Calculated properties

With DFT-r2SCAN, we obtain for the 121Sb Mössbauer effect in MgPd₈Sb₂ in Immm a δ(Sb) relative to InSb of 1.80 mm/s, an electric quadrupole interaction parameter eQV_zz for antimony of -1.40 mm/s, an EFG Vzz (Sb) of 3.20 ×10²¹ V/m² and an antimony electric field gradient (EFG) asymmetry parameter of 0.90.

Calculations on the 121Sb Mössbauer effect in Ti₄SbN₂S in P6̄m2 with DFT-r2SCAN yield a δ(Sb) relative to InSb of 0.33 mm/s, an electric quadrupole interaction parameter eQV_zz for antimony of 8.75 mm/s, an EFG Vzz (Sb) of -20.0 ×10²¹ V/m² and an antimony electric field gradient (EFG) asymmetry parameter of 0.00.

Calculations on the 121Sb Mössbauer effect in YSbO₄ in I4₁/a with DFT-r2SCAN yield a δ(Sb) relative to InSb of 6.60 mm/s, an electric quadrupole interaction parameter eQV_zz for antimony of -3.93 mm/s, an EFG Vzz (Sb) of 8.97 ×10²¹ V/m² and an antimony electric field gradient (EFG) asymmetry parameter of 0.00.

With DFT-r2SCAN, we obtain for the 121Sb Mössbauer effect in Pb₄ZrSb₃O₁₃ in R3m a δ(Sb) relative to InSb of 6.88 mm/s, an electric quadrupole interaction parameter eQV_zz for antimony of 3.35 mm/s, an EFG Vzz (Sb) of -7.65 ×10²¹ V/m² and an antimony electric field gradient (EFG) asymmetry parameter of 0.25.

With r2SCAN+rVV10, we obtain for the 121Sb Mössbauer spectrum of NdSb in Fm-3m a δ(Sb) relative to InSb of 1.15 mm/s and an electric quadrupole interaction parameter eQV_zz for antimony of 0.00 mm/s.

Calculations on the 121Sb Mössbauer effect in ScPd₆Sb₂ in C2/m with DFT-r2SCAN yield a δ(Sb) relative to InSb of 1.63 mm/s, an electric quadrupole interaction parameter eQV_zz for antimony of 2.52 mm/s, an EFG Vzz (Sb) of 5.76 ×10²¹ V/m² and an antimony electric field gradient (EFG) asymmetry parameter of 1.

Calculations on the 121Sb Mössbauer effect in La₆Co₁₃Sb in I4/mcm with DFT-r2SCAN yield a δ(Sb) relative to InSb of 1.47 mm/s, an electric quadrupole interaction parameter eQV_zz for antimony of 0.12 mm/s, an EFG Vzz (Sb) of -0.28 ×10²¹ V/m² and an antimony electric field gradient (EFG) asymmetry parameter of 0.00.

Calculations on the 121Sb Mössbauer effect in Ag₆InSb in P6̄m2 with DFT-r2SCAN yield a δ(Sb) relative to InSb of -1.70 mm/s, an electric quadrupole interaction parameter eQV_zz for antimony of 2.63 mm/s, an EFG Vzz (Sb) of -6.00 ×10²¹ V/m² and an antimony electric field gradient (EFG) asymmetry parameter of 0.00.

With r2SCAN+rVV10, we obtain for the 121Sb Mössbauer effect in RbK₂GaSb₂ in Ibam a δ(Sb) relative to InSb of 0.51 mm/s, an electric quadrupole interaction parameter eQV_zz for antimony of 10.23 mm/s, an EFG Vzz (Sb) of -23.3 ×10²¹ V/m² and an antimony electric field gradient (EFG) asymmetry parameter of 0.52.

Calculations on the 121Sb Mössbauer effect in La₆BiSb₂As₃ in C2/m with r2SCAN+rVV10 yield a δ(Sb) relative to InSb of 1.03 mm/s, an electric quadrupole interaction parameter eQV_zz for antimony of -0.09 mm/s, an EFG Vzz (Sb) of 0.194 ×10²¹ V/m² and an antimony electric field gradient (EFG) asymmetry parameter of 0.36.